Within EV93, CaMgSi2P4 in I-4 is found to have a theoretical smallest direct gap of 1.686 eV. the indium aluminum antimonide InAl3Sb4 in Pmm2 (uniaxial strain ε = -0.8% along [100]) was studied in DFT-HSE06, where its theoretical smallest direct gap equals 1.586 eV. Within DFT-r2SCAN, Mg3CdPbSeTe4 in Cm is found to have a theoretical smallest direct gap of 2.153 eV. the tin aluminum niobium oxide Sn2AlNbO6 in Pmm2 was studied in HSE12, where its theoretical smallest direct gap equals 2.482 eV. Within DFT-HSE06, Hg2SnGeP4 in I-4 is found to have a theoretical smallest direct gap of 0.644 eV and a hole mass (harmonic mean over directions) of 0.113 m_e. Zr2TiGeO8 in C222 was studied in r²SCAN0, where its theoretical smallest direct gap equals 5.668 eV. Within r²SCANh, PbGeO3 in Pmmn is found to have a theoretical smallest direct gap of 3.860 eV and a median energy of the optical transitions of 8.080 eV. Sr3CaS4 in P4/mmm was studied in DFT-PBEsol, where its theoretical smallest direct gap equals 2.254 eV. B4N3P in Pm was studied in DFT (LDA), where its theoretical smallest direct gap equals 1.721 eV. Within r²SCANh, C3S2 in Cmce (P = 0.5 GPa) is found to have a theoretical smallest direct gap of 2.694 eV. Within DFT-HSE06, Al3PSb2 in P3m1 (P = 1.5 GPa) is found to have a theoretical smallest direct gap of 1.060 eV. the indium gallium arsenide In5Ga2As7 in I-4m2 was studied in DFT-HSE06, where its theoretical smallest direct gap equals 0.483 eV and its hole mass (harmonic mean over directions) equals 0.074 m_e. RbMgSbBr6 in P312 was studied in HSEsol, where its theoretical smallest direct gap equals 3.786 eV. Within PBEsol0, RbSeO2F in P2_1/m is found to have a theoretical smallest direct gap of 5.639 eV. Within DFT-HSE06, InAl3P3As in Pmm2 (P = 1.5 GPa) is found to have a theoretical smallest direct gap of 2.266 eV. the magnesium zinc sulfide Mg3ZnS4 in I-42m was studied in DSH, where its theoretical smallest direct gap equals 5.098 eV.